{"formula": "calcium yttrium sulfide (CaY₂S₄)", "sg": "No. 62", "xc": "HSE06", "unit-cell volume [Å³]": 662.8, "number of formula units Z": 4}
{"formula": "cesium zinc chloride (CsZnCl₃)", "sg": "No. 221", "xc": "PBEsol", "unit-cell volume [Å³]": 121.9, "number of formula units Z": 1}
{"formula": "TiMoCN", "sg": "No. 123", "xc": "optB88-vdW", "unit-cell volume [Å³]": 40.68, "number of formula units Z": 1, "volume per atom [Å³]": 10.17}
{"formula": "FePd₅Pt₄Cu₂ intermetallic", "sg": "No. 123", "xc": "r²SCAN", "unit-cell volume (Z = 1) [Å³]": 172.3}
{"formula": "Ba₂Zn₇Ga intermetallic", "sg": "No. 115", "xc": "r²SCAN", "unit-cell volume (10 atoms) [Å³]": 219.8}
{"formula": "Li2NiIn", "sg": "F-43m", "xc": "PET-OMat-S (machine-learned potential)", "unit-cell volume (Z = 4) [Å³]": 237.0, "volume per atom [Å³]": 14.81}
{"formula": "SmNiRuGe2", "sg": "I-4m2", "xc": "MACE-MPA-0 (machine-learned potential)", "unit-cell volume (Z = 2) [Å³]": 174.3}
{"formula": "Ra₄AsP₃H₄", "sg": "No. 160", "xc": "PBEsol", "unit-cell volume (hexagonal axes, Z = 3) [Å³]": 943.0}
{"formula": "LaZrAs", "sg": "P4/nmm", "xc": "HSE06", "unit-cell volume (Z = 2) [Å³]": 148.2}
{"formula": "yttrium iron vanadium oxide (YFeVO₄)", "sg": "No. 11", "xc": "PBE+U", "unit-cell volume [Å³]": 185.1, "number of formula units Z": 2}
{"formula": "Fe2(SO4)3", "sg": "R-3", "xc": "r²SCAN", "unit-cell volume (hexagonal axes) [Å³]": 1320, "number of atoms in the cell": 102, "volume per atom [Å³]": 12.94}
{"formula": "Mg₂Ag intermetallic", "sg": "No. 139", "xc": "r²SCAN", "unit-cell volume [Å³]": 116.0, "number of formula units Z": 2}
{"formula": "Sc₅Zn₄Al intermetallic", "sg": "No. 123", "xc": "r2SCAN+SOC", "unit-cell volume [Å³]": 186.2, "number of atoms in the cell": 10}
{"formula": "In₂Ga₂Sb₃F₃", "sg": "No. 146", "xc": "LDA", "unit-cell volume (hexagonal axes, Z = 3) [Å³]": 637.1}
{"formula": "C26H46Si2", "sg": "P-1", "xc": "r2SCAN+rVV10", "unit-cell volume [Å³]": 619.4, "number of atoms in the cell": 74}
{"formula": "thorium iridium germanide (Th₂IrGe₄)", "sg": "No. 38", "xc": "r²SCAN", "unit-cell volume (14 atoms) [Å³]": 303.2}